Simulation summary

According to MACE-MPA-0+D3(BJ) (machine-learned potential), CdCl2 (R-3m) has a volume of the conventional unit cell (hexagonal axes) of 222.7 Å³, a number of formula units Z of 3 and a volume per atom of 24.74 Å³.